Simulation summary

- tetragonal CrHf4 (I4/m), cell parameters taken from Ta4Cr: PET-OMat-S (machine-learned potential) lowest Γ-point phonon frequency excluding acoustic modes (imaginary reported as negative) 38.05 cm^-1
- tetragonal Ru2TaMg (P4/mmm): HSE06 lowest Γ-point phonon frequency excluding acoustic modes (imaginary reported as negative) 111.9 cm^-1
- A15 V3Au (Pm-3n): r2SCAN lowest Γ-point phonon frequency excluding acoustic modes (imaginary reported as negative) 86.28 cm^-1
- monoclinic ZnCu2GeS3Te (Cm), +1.5% [001]/[010] shear strain: r2SCAN lowest Γ-point phonon frequency excluding acoustic modes (imaginary reported as negative) 71.79 cm^-1
- tetragonal CuAu4 (I4/mmm): PBEsol lowest Γ-point phonon frequency excluding acoustic modes (imaginary reported as negative) 49.13 cm^-1
- cubic NbInO4 (F-43m): r2SCAN+D3(BJ) lowest Γ-point phonon frequency excluding acoustic modes (imaginary reported as negative) -26.73 cm^-1, mean electronic dielectric constant ε_∞ 2.296, zero-frequency electronic refractive index (directional average) 1.515, linear birefringence (e-ray index minus o-ray index) 0.000
- ScAgCuZn (F-43m): PBEsol lowest Γ-point phonon frequency excluding acoustic modes (imaginary reported as negative) 102.5 cm^-1
- tetragonal ZnAg2AsS4 (I-42m): PET-OMAD-S (machine-learned potential) lowest Γ-point phonon frequency excluding acoustic modes (imaginary reported as negative) 47.80 cm^-1
- tetragonal Ni2Nb (I4/mmm): MACE-MPA-0 (machine-learned potential) lowest Γ-point phonon frequency excluding acoustic modes (imaginary reported as negative) 161.9 cm^-1
- 2H delafossite CuYO2, +1.6% strain applied along the [0001] axis: r2SCAN lowest Γ-point phonon frequency excluding acoustic modes (imaginary reported as negative) 43.66 cm^-1, mean electronic dielectric constant ε_∞ 4.618, zero-frequency electronic refractive index (directional average) 2.149
- rhombohedral Al6CuAgBa2 (R-3m): PET-OMat-S (machine-learned potential) lowest Γ-point phonon frequency excluding acoustic modes (imaginary reported as negative) -64.84 cm^-1
- tetragonal RuSrBa2Se6 (I4/m): r2SCAN lowest Γ-point phonon frequency excluding acoustic modes (imaginary reported as negative) -109.5 cm^-1